* Ru(0001) on CdF2(111) (fluorite structure): r²SCAN+rVV10 spacing 2.10 Å
* In(101) on top of TiO2-terminated cubic perovskite-type SrTiO₃(001): r²SCAN+rVV10 spacing 2.55 Å
* NiAl(110) on NaTaO3(010) (orthorhombic perovskite structure): r²SCAN+rVV10 spacing 2.39 Å
* ML ZrSe₃/TaN(100) interface: r²SCAN+rVV10 (remark: the sheet didn't stay whole) spacing 2.558 Å, work function of the contact 3.079 eV, change of vacuum level on adding the sheet 2.268 eV
* Fe(110) on top of wurtzite-type ZnO(10−10): r²SCAN+rVV10 spacing 1.72 Å
* Sr(111) on top of wurtzite-type AlN(11−20): r²SCAN+rVV10 spacing 2.27 Å
* In(101) on top of X1 oxyorthosilicate-type La₂SiO₅(100): r²SCAN+rVV10 spacing 2.78 Å
* Cu(111) on top of Sr-terminated orthorhombic perovskite-type SrSnO₃(010): r²SCAN+rVV10 spacing 2.42 Å
* Pd(001) on ZrO2(111) (baddeleyite structure): r²SCAN+rVV10 spacing 1.64 Å
* Au(001) on top of ZrO₂(001) (baddeleyite type): r²SCAN+rVV10 spacing 2.04 Å
* Ag(001) on top of Ga₂O₃(0001) (corundum type): r²SCAN+rVV10 spacing 1.92 Å
* Ru(0001) on top of lithium niobate-type LiNbO₃(11−20): r²SCAN+rVV10 spacing 1.47 Å
* Sn(100) on SrF2(111) (fluorite structure): r²SCAN+rVV10 spacing 2.84 Å
* Co(0001) on top of Ta-terminated TaN(10−11) (tungsten carbide type): r²SCAN+rVV10 spacing 2.20 Å
* Cu(001) on PbWO4(101) (scheelite structure): r²SCAN+rVV10 spacing 2.11 Å
* Cr(110) on top of Ca-terminated orthorhombic perovskite-type CaZrO₃(010): r²SCAN+rVV10 spacing 2.31 Å